Simulation summary

Within r2SCAN, BaSn2AsN (P-1, no. 2) is found to have a total magnetic moment of 0.00 μB/formula unit.
Ba3Au2F4 (I4/mmm) was studied in r2SCAN+rVV10, where its net magnetisation equals 0.00 μB per formula unit.
Within r2SCAN, Mg2PdIn (F-43m, no. 216) is found to have a magnetic moment per formula unit of 0.00 μB.
Within r2SCAN+rVV10, ZnTeO4 (P2_1/c, no. 14) is found to have a net magnetisation of 0.00 μB per formula unit.
Within r2SCAN, Ho2Pt8B (Pm, no. 6) (remark: 4f moments left out) is found to have a magnetic moment of 0.00 μB/formula unit.
KPt4BeAs2 (P4/mmm, no. 123) was studied in r2SCAN, where its net magnetic moment equals 0.00 μB per formula unit.
Mn8SeTe7 (P3m1, no. 156) was studied in LDA (remark: not the ground state), where its total magnetic moment equals 39.80 μB/formula unit.
Y6CoIn2 (Fm-3m, no. 225) was studied in r2SCAN, where its total magnetic moment equals 2.21 μB/formula unit.
Within PBEsol, Gd2O2Te (I4/mmm, no. 139) (remark: other calculations of this phase find no net moment) is found to have a total magnetic moment of 14.0 μB per formula unit.
Within PBE, Pb2S3O6(SO4) (C2, no. 5) is found to have a total magnetic moment per formula unit of 0.00 μB.
Sm8Si4O14Te5Se (I4_1/amd, no. 141) was studied in r2SCANh (remark: 4f moments left out), where its total spin moment per formula unit equals 0.00 μB.
Within r2SCAN+rVV10, ScI3Cl2 (C2/m) is found to have a total magnetic moment of 0.00 μB per formula unit.
Within r2SCAN+rVV10, beta-Si3N4 is found to have a magnetic moment of 0.00 μB/formula unit.
Within r2SCAN+U, CaMg14MnO16 (P4/mmm) is found to have a magnetic moment of 0.00 μB per formula unit.
Li3B7O12 (P-1, no. 2) was studied in r2SCAN, where its net magnetisation equals 0.00 μB per formula unit.
D019 Sc3In was studied in r2SCAN+rVV10, where its net moment m per formula unit equals 1.9 Bohr magnetons.
Within r2SCAN, Mg2VO3 (P-3m1) is found to have a magnetic moment of 0.00 μB/formula unit.
L21 Ni2ZrAl was studied in r2SCAN, where its magnetic moment equals 0.00 μB per formula unit.
SrMnZrN3 (P2_1/m, no. 11) was studied in r2SCAN, where its total spin moment per formula unit equals 0.00 μB.
Within r2SCAN+U, Rb2CrF6 (Fm-3m) is found to have a magnetic moment of 2.00 μB per formula unit.
GdCd7Zn8AsTe7Se8 (R3m, no. 160) was studied in r2SCAN+rVV10 (remark: the magnetic order is undecided), where its magnetic moment per formula unit equals 7.00 μB.
Within r2SCAN+rVV10, Al2ZrS5 (R3m) is found to have a magnetic moment of 0.00 μB/formula unit.
Ba2BiIr3O12 (C2/m, no. 12) was studied in r2SCAN, where its net moment equals 0.00 μB/formula unit.
Within PBE, Y2Mn5Rh3 (Cmc2_1, no. 36) (remark: another spin order may be lower) is found to have a net magnetic moment of 3.08 μB per formula unit.